Sc2ZrWReOs3 in Pmm2, orthorhombic | r2SCAN | volume of the conventional unit cell 130.6 Å³ | number of formula units Z 1
Ga2Te2ClI in P2/m | PBE+D3(BJ) | unit cell volume 374.2 Å³ | number of formula units Z 2
Sr3ZnO in Pm-3m | r2SCAN | cell volume 137.4 Å³ | number of atoms in the cell 5
CuScO2 in C2/m | r2SCAN | unit cell volume 102.6 Å³ | number of formula units Z 2
Hf2MoO7 in P-1, triclinic | r2SCAN+rVV10 | unit cell volume (80 atoms) 975.2 Å³
KAg2SbCl6 in R-3, rhombohedral | PBEsol | unit-cell volume (hexagonal axes, Z = 3) 887.1 Å³
NiAlGe in F-43m, cubic | HSE06 | volume of the conventional unit cell 174.5 Å³ | number of atoms in the cell 12
Sr2FeRuO6 in I4/mmm, tetragonal | r2SCAN+U | unit cell volume 485.2 Å³ | number of atoms in the cell 40